Within DFT (r2SCAN), Ti2CP2 in R-3m is found to have a density of 4.12 g/cm³, an energy above competing phases of 270 meV/atom, a cohesive energy of 5.53 eV/atom and a states at Fermi level of 0.29 per eV per atom. Within r2SCAN+rVV10, In7Ta4F24 in P-1 is found to have a density of 5.62 g/cm³, an energy above competing phases of 41 meV/atom, a cohesive energy of 4.92 eV/atom and a states at Fermi level of 0.06 per eV per atom.